Within r²SCAN+rVV10, melt-quenched amorphous Sn-Zn-In-Ge-O (cation ratio Sn:Zn:In:Ge = 29:29:28:14) (remark: a learned potential made the glass) is found to have a mean Z*_Ge of 3.46 e, a mean Z*_In of 3.28 e, a mean Z*_O of -2.03 e, a mean Z*_Sn of 3.97 e and a mean Z*_Zn of 2.19 e.

melt-quenched amorphous Al20.8Hf17.7O51N10.4 was studied in r²SCAN+rVV10 (remark: a learned potential made the glass), where its mean Z*_Al equals 2.87 e, its mean Z*_Hf equals 4.63 e, its mean Z*_N equals -2.63 e and its mean Z*_O equals -2.25 e.

Within r²SCAN+rVV10, amorphous Al36Na31Si17Zr16 oxide (remark: a learned potential made the glass) is found to have a mean Z*_Al of 2.64 e, a mean Z*_Na of 1.10 e, a mean Z*_O of -1.84 e, a mean Z*_Si of 3.06 e and a mean Z*_Zr of 4.29 e.

Within r²SCAN+rVV10, amorphous Sn79Al7In7Zn7 oxide (remark: a learned potential made the glass) is found to have a mean Z*_Al of 2.93 e, a mean Z*_In of 3.38 e, a mean Z*_O of -2.06 e, a mean Z*_Sn of 4.09 e and a mean Z*_Zn of 2.31 e.